Simulation summary

With DFT-r2SCAN, we obtain for Sc2Mg3Zn2 (space group Cmmm, #65) an electronic density of states at the Fermi level N(EF) of 0.61 per eV per atom.
With r2SCAN with HSE06 band edges, we obtain for interstitial bismuth (Bi(i)) in Bi2MgO4 (space group C2/m, #12) (in the growth that favours it most) a formation energy with the Fermi level at midgap of 1.71 eV.
With r2SCAN+U, we obtain for K2MoCl2F4 (space group C2/m, #12) a magnetic moment on the molybdenum atom of 1.06 μB.
Calculations on yuanjiangite (AuSn) (+1% uniaxial strain along [0001]) with PET-MAD-S 1.6 (machine-learned potential) yield a minimum optical phonon frequency ω_min at the Γ point (imaginary modes negative) of 48.97 cm-1.
With DFT-r2SCAN, we obtain for Mg2CdO2(SO4) (space group P-1) a shortest S–O distance of 1.47 angstrom, a shortest Mg–O distance of 1.97 angstrom and a shortest Cd–O distance of 2.12 angstrom.
Calculations on Ba2ReH7 (space group Cm, #8) (+1.6% biaxial strain in the (001) plane, other dimensions held) with HISS+SOC yield a computed smallest valence-to-conduction band gap at the same k-point of 2.897 eV.
With r2SCAN+rVV10, we obtain for FeSn2(110) [I4/mcm]/Mn3Ga(112) [I4/mmm] a work of separation W_sep of 2.03 J/m2, a smallest cross-interface atomic separation of 2.59 angstrom and a contact potential Vc of -0.15 eV.
Calculations on Na2AgCeCl8 (space group P-1, #2) with r2SCAN+rVV10 yield a valence-band separation Ev1 − Ev2 within the VBM spin channel of 0.27 eV.
With DFT-r2SCAN, we obtain for C8H12Cl2N2O2 (space group P-1, #2) a r2SCAN band gap before spin-orbit correction of 4.07 eV.
Calculations on the 237Np Mössbauer spectrum of Y2NpO6 (space group Immm) with DFT-r2SCAN yield an isomer shift (IS) at the Np site relative to NpAl2 of -51 mm/s.
With DFT-r2SCAN, we obtain for Sr2Mg3Ga2 (space group C2/m, #12) a volume-specific absorption cross-section σ_abs/V of a small sphere in H₂O (400–700 nm) of 22 μm²/μm³ and a volume-specific absorption cross-section σ_abs/V of a small sphere in H₂O (700–1350 nm) of 4.9 μm²/μm³.
Calculations on LaPtGe2 (space group Cmcm, #63) with DFT-r2SCAN yield a highest lattice vibrational frequency of 233 cm-1, an average phonon frequency of 133 cm-1, a Debye temperature from the first moment of the phonon density of states of 255 K, a widest phononic band gap of 0 cm-1, an E_ZPE of 24.7 meV/atom and a mass-specific isochoric heat capacity at 298 K of 0.200 J g⁻¹ K⁻¹.